Calculated properties

Q: What does r2SCAN with broken-symmetry determinants give for OV⁰ in 3C-SiC at (+0.3, +0.3, −1)% strain?
A: The zero-spin state above the triplet is 0.19 eV.